Computed values

Task: estimate the r2SCAN+rVV10, from the optical spectrum result for AgBaO2 [P4/mmm].
Answer: intraband plasma frequency 4.31 eV